Calculated properties

R-3m CuRhO2(01-12) on Fd-3m Si(100)
functional: r²SCAN+rVV10
interfacial work of separation: 2.54 J/m²
d_min (film–substrate): 1.71 Å
interface dipole barrier: -0.17 eV

hexagonal Y₅Si₃(0001)/hexagonal magnesium(0001) interface
functional: r²SCAN+rVV10
interfacial work of separation: 1.52 J/m²
d_min (film–substrate): 2.97 Å
ΔΦ (film relative to the substrate): -1.40 eV

cubic zinc selenide (100)/orthorhombic InGaN₂(100) [wurtzite (11-20)] interface
functional: r²SCAN+rVV10
interfacial work of separation: 1.55 J/m²
d_min (film–substrate): 1.92 Å
interface dipole barrier: 0.0435 eV

cubic gallium arsenide (111)B/cubic aluminum arsenide (111)A interface, fit 3
functional: r²SCAN+rVV10
interfacial work of separation: 2.27 J/m²
closest approach of atoms across the junction: 2.45 Å

tetragonal iron trigallide (001)/cubic niobium iron antimonide (100) interface
functional: r²SCAN+rVV10
interfacial work of separation: 2.84 J/m²
d_min (film–substrate): 2.30 Å
interface dipole barrier: 0.58 eV

cubic platinum(111)/hexagonal cobalt(0001) interface
functional: r²SCAN+rVV10
interfacial work of separation: 4.57 J/m²
d_min (film–substrate): 2.41 Å
ΔΦ (film relative to the substrate): 0.691 eV

orthorhombic CaTi₂O₄(001)/cubic Mo₃Ge(100) interface
functional: r²SCAN+rVV10
interfacial work of separation: 2.11 J/m²
d_min (film–substrate): 2.04 Å
ΔΦ (film relative to the substrate): -1.24 eV

tetragonal hafnium oxide (101)/trigonal calcium magnesium nitride (0001) interface
functional: r²SCAN+rVV10
interfacial work of separation: 2.08 J/m²
d_min (film–substrate): 1.88 Å
interface dipole barrier: 2.93 eV

cubic sodium chloride (100)/trigonal CaMg₂As₂(10-11) interface
functional: r²SCAN+rVV10
interfacial work of separation: 0.301 J/m²
d_min (film–substrate): 2.56 Å
interface dipole barrier: -0.815 eV

rhombohedral RbSmSe₂(10-14)/cubic gallium nitride (110) interface
functional: r²SCAN+rVV10
interfacial work of separation: 1.34 J/m²
d_min (film–substrate): 2.36 Å
interface dipole barrier: -1.50 eV

orthorhombic Sr₃Sn₂O₇(100)/cubic SiGe(110) interface
functional: r²SCAN+rVV10
interfacial work of separation: 0.89 J/m²
d_min (film–substrate): 1.61 Å
interface dipole barrier: -3.03 eV

P-3m1 CaCd2P2(0001) on R3m MoS2(0001)
functional: r²SCAN+rVV10
interfacial work of separation: 0.47 J/m²
d_min (film–substrate): 2.87 Å
interface dipole barrier: -0.62 eV

trigonal zirconium disulfide (0001)/tetragonal hafnium silicate (101) interface
functional: r²SCAN+rVV10
interfacial work of separation: 0.514 J/m²
d_min (film–substrate): 2.75 Å
interface dipole barrier: -0.458 eV

cubic gold(100)/tetragonal lead chlorofluoride (001) interface
functional: r²SCAN+rVV10
remark: this method failed a lab check: work of separation
interfacial work of separation: 0.496 J/m²

orthorhombic beryllium silicon nitride (120)/tetragonal cadmium diarsenide (110) interface
functional: r²SCAN+rVV10
interfacial work of separation: 1.13 J/m²
d_min (film–substrate): 2.27 Å
interface dipole barrier: 0.74 eV

I41md NbP(101) on P63/mmc Hf2S(10-10)
functional: r²SCAN+rVV10
interfacial work of separation: 3.46 J/m²
d_min (film–substrate): 2.41 Å
ΔΦ (film relative to the substrate): 0.224 eV

hexagonal titanium aluminum carbide 312 (0001)/tetragonal copper aluminum disulfide (101) interface
functional: r²SCAN+rVV10
remark: this method failed a lab check: work of separation
interfacial work of separation: 2.61 J/m²

orthorhombic Ag₅SbS₄(110)/hexagonal manganese telluride (0001) interface
functional: r²SCAN+rVV10
interfacial work of separation: 1.24 J/m²
d_min (film–substrate): 2.51 Å
interface dipole barrier: 0.13 eV

magnesium fluoride (110) covered by antimony(0001)
functional: r²SCAN+rVV10
remark: this method failed a lab check: a work of adhesion's change between two substrates
interfacial work of separation: 0.24 J/m²
adhesion energy Wad (capped at twice the metal's surface energy): 0.24 J/m²
wetting angle θ: 101 deg

orthorhombic copper diselenide (101)/trigonal CuScS₂(11-20) interface
functional: r²SCAN+rVV10
remark: this method failed a lab check: work of separation
interfacial work of separation: 0.833 J/m²

orthorhombic TaVO₅(100)/cubic lithium chloride (100) interface
functional: r²SCAN+rVV10
interfacial work of separation: 0.168 J/m²
d_min (film–substrate): 2.07 Å
interface dipole barrier: -0.475 eV

zinc blende-type boron nitride (110) covered by tungsten(110)
functional: r²SCAN+rVV10
remark: this method failed its lab check
interfacial work of separation: 3.45 J/m²
adhesion energy Wad (capped at twice the metal's surface energy): 3.45 J/m²
wetting angle θ: 97 deg

rhombohedral Ca₂AsI(10-14)/tetragonal lead titanate (100) interface
functional: r²SCAN+rVV10
interfacial work of separation: 1.02 J/m²
d_min (film–substrate): 2.29 Å
interface dipole barrier: 0.545 eV

Ni(111) on In2O3(110) (bixbyite structure)
functional: r²SCAN+rVV10
remark: this method failed a lab check: a work of adhesion's change between two substrates
interfacial work of separation: 1.99 J/m²
adhesion energy Wad (capped at twice the metal's surface energy): 1.99 J/m²
wetting angle θ: 101 deg

orthorhombic Nb₅B₆(010)/tetragonal CsAuCl₃(001) interface
functional: r²SCAN+rVV10
remark: this method failed a lab check: work of separation
interfacial work of separation: 2.76 J/m²

monoclinic bismuth vanadate (110)/trigonal Ho₂O₂Se(0001) interface
functional: r²SCAN+rVV10
interfacial work of separation: 0.84 J/m²
d_min (film–substrate): 2.20 Å
interface dipole barrier: -0.43 eV

I41md TaAs(103) on R-3m NaYS2(0001)
functional: r²SCAN+rVV10
remark: this method failed a lab check: work of separation
interfacial work of separation: 0.339 J/m²

tetragonal molybdenum disilicide (001)/tetragonal Mn₂Au(001) interface
functional: r²SCAN+rVV10
interfacial work of separation: 3.76 J/m²
d_min (film–substrate): 2.66 Å
ΔΦ (film relative to the substrate): 0.707 eV

tetragonal strontium disulfide (100)/tetragonal copper gallium sulfide (101) interface
functional: r²SCAN+rVV10
interfacial work of separation: 0.833 J/m²
d_min (film–substrate): 2.17 Å
interface dipole barrier: -0.699 eV

trigonal magnesium chloride (0001)/tetragonal tin dioxide (100) interface
functional: r²SCAN+rVV10
interfacial work of separation: 0.227 J/m²
d_min (film–substrate): 3.13 Å
interface dipole barrier: -0.307 eV

orthorhombic platinum silicide (011)/hexagonal scandium diboride (11-20) interface
functional: r²SCAN+rVV10
interfacial work of separation: 3.99 J/m²
d_min (film–substrate): 2.21 Å
ΔΦ (film relative to the substrate): 1.24 eV

rhombohedral strontium nitride bromide (10-14)/hexagonal SrAgP(10-12) interface, fit 2
functional: r²SCAN+rVV10
interfacial work of separation: 0.800 J/m²
d_min (film–substrate): 2.27 Å
interface dipole barrier: -1.01 eV